* BaMg2IrIn [P4/mmm]: DFT-r2SCAN resistivity times mean free path along worst axis 29.7 ×10⁻¹⁶ Ω m², spin polarisation of current 14 %
* BaPd2In [P63/mmc]: DFT-r2SCAN resistivity times mean free path along worst axis 42.2 ×10⁻¹⁶ Ω m²
* UPdGa [P-62m, hexagonal]: DFT-r2SCAN resistivity times mean free path along worst axis 34.4 ×10⁻¹⁶ Ω m²
* Y4Ru3Rh [P4/mmm, tetragonal]: DFT-r2SCAN resistivity times mean free path along worst axis 9.78 ×10⁻¹⁶ Ω m²